Computed values

La₁₂Zn₃Al (space group P4/mmm, no. 123)
functional: PET-OMat-S (machine-learned potential)
volume of the conventional unit cell: 490.4 Å³
number of formula units Z: 1

Cs₂PoI₆ (space group I4/m, no. 87)
functional: GGA-PBEsol
volume of the conventional unit cell: 804.3 Å³
number of formula units Z: 2

ScZr2PdCu2Al3 (space group Amm2)
functional: r²SCAN
volume of the conventional unit cell: 304.6 Å³
number of atoms in the cell: 18

LiLaS2 (space group I-4m2)
functional: HSE
volume of the conventional unit cell (16 atoms): 351.4 Å³
volume per atom: 21.96 Å³